Computed values

ordered ZrZnAl1.5In0.5 (space group Fmmm); r2SCAN+SOC (remark: doubtful: it includes the strain energy of another functional's geometry); ZrZnAl2–ZrZnIn2 mixing energy (P4/mmm endmembers as reference) 25.05 meV per atom